Computed values

Task: estimate the r2SCAN result for AcO6PtPu (P-31c, trigonal).
Answer: electron DOS mass m_de 19 m_e, conduction band effective density of states N_c at 300 K 2.1e+21 per cm³, E(next same-spin CB) − E(lowest CB) 0.00 eV, separation between E_c↑ and E_c↓ 0.94 eV, hole mass 12 m_e and m*_DOS,h 9.8 m_e

Task: estimate the r2SCAN result for Ti5RuPd4 (P4/mmm).
Answer: number of electrons in occupied 3d states per Ti atom 2.8, occupied Ti 3d band center relative to the Fermi level -2.17 eV, number of electrons in occupied 4d states per Ru atom 7.4, occupied Ru 4d band center relative to the Fermi level -3.33 eV, number of electrons in occupied 4d states per Pd atom 9.2 and occupied Pd 4d band center relative to the Fermi level -3.92 eV

Q: What does r2SCAN give for NdB2C (Pmma)?
A: The volume is 12.3 Å3/atom.

Q: What does WC give for Ag2Al3Cu (P4/mmm, tetragonal)?
A: The electronic DOS in a window of about ±0.2 eV centered on the Fermi energy is 0.357 states/eV per atom.

Task: estimate the r2SCAN+U shifted to the HSE06 gap result for Na2O6TaU (P4mm, tetragonal).
Answer: photon energy at which the direct absorption coefficient reaches 1 μm⁻¹ 5.05 eV, theoretical absorption onset energy minus bandgap 1.25 eV, photon energy at which the direct absorption coefficient reaches 10 μm⁻¹ 5.16 eV, direct absorption coefficient at 589 nm 0.00 per μm and theoretical maximum power conversion efficiency of a 0.5 μm thick solar cell from direct absorption 0.0 %

Q: What does r2SCAN give for Mo5ScW4 (P4/mmm, tetragonal)?
A: The plasma frequency is 4.40 eV, the RMS Fermi velocity is 4.78 ×10⁵ m/s, the ρλ is 13.3 ×10⁻¹⁶ Ω m², the smallest principal plasma frequency is 2.43 eV, the highest plasma frequency ω_p in any direction is 5.11 eV and the product of resistivity and electron mean free path along the most favourable axis is 9.94 ×10⁻¹⁶ Ω m².

Task: estimate the r2SCAN result for As4FeLa2Rh3 (P-4m2, tetragonal).
Answer: Fermi-level DOS projected onto La 5d orbitals (per eV per La atom) 0.39, Fermi-level DOS projected onto La 4f orbitals (per eV per La atom) 0.066, Fermi-level DOS projected onto Fe 3d orbitals (per eV per Fe atom) 0.88, Fermi-level DOS projected onto Rh 4d orbitals (per eV per Rh atom) 0.40, Fermi-level DOS projected onto As 4s orbitals (per eV per As atom) 0.034 and Fermi-level DOS projected onto As 4p orbitals (per eV per As atom) 0.20

Q: What does r2SCAN+rVV10 with HSE06 band edges give for NbSe2 (0001) (P63/mmc) on top of Y2SiO5 (10-1) (C2/c) (remark: this method failed a lab check: a barrier's change between two metals on one substrate)?
A: The n-type Schottky barrier height is 4.74 eV and the p-type Schottky barrier height is 1.82 eV.

Task: estimate the r2SCAN+rVV10 result for CaHgNa2Sb2 (Pmc21, orthorhombic).
Answer: convex hull distance ΔE_hull 0.0 meV atom⁻¹, energy of cohesion 2.48 eV per atom, ρ 5.36 g/cm³ and formation energy per atom including spin-orbit coupling -0.694 eV per atom

Q: What does r2SCAN give for HgCo(SeCN)4 (cobalt mercury tetraselenocyanate) (I-4, tetragonal)?
A: The opposite-spin valence band edge below the VBM is 0.22 eV and the absolute difference between majority- and minority-spin CBM energies is 0.55 eV.

Q: What does r2SCAN give for CLaNi2Sb (Cmcm, orthorhombic)?
A: The ρ is 7.633 g/cm³, the average nearest-neighbour interatomic distance is 2.134 Å, the cell parameter a is 4.104 Å, the unit-cell parameter b is 12.02 Å, the unit-cell parameter c is 6.884 Å and the mean distance d_avg of the 6 nearest atoms from the Sb site is 2.641 Å.

Q: What does r2SCAN+U+rVV10 give for Br3KMn (Pnma, orthorhombic)?
A: The effective mass of electrons along the crystallographic b axis is 0.72 m_e and the electron effective mass along the a axis is 3.0 m_e.

Q: What does r2SCAN with HSE06 band edges give for an Al_Sn center in yavapaiite-type BaO8P2Sn (remark: further charges may be stable)?
A: The ZPL of the conduction-band-to-defect transition (initial charge state 0) is 4.16 eV, the d_FC (electron capture, initial charge state 0) is 1.78 eV, the mean energy of the phonons coupled to electron capture by a center of charge 0 is 84 meV, the lower bound to the Huang-Rhys S factor for electron capture at a centre in charge state 0 is 21.1, the configuration-coordinate crossing-point barrier for electron capture by the 0 charge state is 0.79 eV and the vertical emission energy for radiative electron capture by the 0 state is 2.38 eV.

Task: estimate the r2SCAN+rVV10 with HSE06 band edges result for the BN (0001) (P63/mmc)/BaPdS2 (010) (Cmcm) interface.
Answer: E_v(BN) - E_v(BaPdS2) -2.65 eV and E_c(BN) - E_c(BaPdS2) 1.67 eV

Q: What does r2SCAN+U give for monoclinic bismuth manganese trioxide (C2/c, monoclinic)?
A: The electron effective mass along a direction 5° from [101] is 0.63 m_e, the effective mass of electrons along the crystallographic b axis is 1.2 m_e and the electron effective mass along a direction 7° from [10−1] is 6.2 m_e.

Q: What does PBEsol give for PbMgSeTe (Pmn21)?
A: The CBM effective mass is 0.20 m_e.